First-principles data

2H-TaSe2 (P63/mmc); r2SCAN+rVV10; magnetic moment 0.00 μB/formula unit
Li8BaZn (R-3m); r2SCAN meta-GGA; magnetic moment 0.00 μB/formula unit
Ho4Os7Si6 (Im-3m); r2SCAN meta-GGA (remark: 4f moments left out); magnetic moment 0.00 μB/formula unit
V6NiRh5 (Immm); r2SCAN meta-GGA; magnetic moment 0.00 μB/formula unit
V5W3O20 (P1); r2SCAN+U; magnetic moment 3.00 μB/formula unit
CrC (Fm-3m); DFT-LDA (remark: other calculations of this phase find no net moment); magnetic moment 0.54 μB/formula unit
bridgmanite (MgSiO3) (Pnma); HSE06 hybrid DFT; magnetic moment 0.00 μB/formula unit
C15 NbCo2 (Fd-3m); r2SCAN meta-GGA; magnetic moment 3.34 μB/formula unit
Gd4SnPTe2 (P2/m); DFT (PBEsol) (remark: another spin order may be lower); magnetic moment 27.89 μB/formula unit
MnCd2P2 (C2/m); r2SCAN+rVV10; magnetic moment 0.00 μB/formula unit
MgFe2Cu6Ge4 (P6/mmm); r2SCAN meta-GGA (remark: the magnetic order is undecided); magnetic moment 6.14 μB/formula unit
V4CN3 (Pm-3m); r2SCAN meta-GGA; magnetic moment 0.00 μB/formula unit
Y2Os2I (P-6m2); r2SCAN+rVV10 (remark: the magnetic order is undecided); magnetic moment 0.18 μB/formula unit
Lu2CuAlO5 (P-6m2); r2SCAN meta-GGA; magnetic moment 0.00 μB/formula unit
Na3PSe4 (P-43m); HSEsol; magnetic moment 0.00 μB/formula unit
LaRuCo2 (C2/m); DFT (PBEsol) (remark: doubtful: it relaxed to a cell whose proportions differ from the given one's by over 8%; another spin order may be lower); magnetic moment 2.46 μB/formula unit
LiGeSe2 (C2/m); r2SCAN meta-GGA; magnetic moment 0.00 μB/formula unit
Mn2MoO6 (P2/c); r2SCAN+U; magnetic moment 8.00 μB/formula unit
Rb2CaF4 (I4/mmm); r2SCAN meta-GGA; magnetic moment 0.00 μB/formula unit
Fe4PbSi3 (R3); rSCAN (remark: another spin order may be lower); magnetic moment 6.03 μB/formula unit
Eu2RhH6 (Fm-3m); r2SCAN meta-GGA; magnetic moment 14.19 μB/formula unit
CoAsS (P213); r2SCAN meta-GGA; magnetic moment 0.00 μB/formula unit
TcP3 (Pnma); r2SCAN meta-GGA; magnetic moment 0.00 μB/formula unit
Cr3Ni2 (P4/mmm); r2SCAN meta-GGA (remark: doubtful; another spin order may be lower); magnetic moment 8.01 μB/formula unit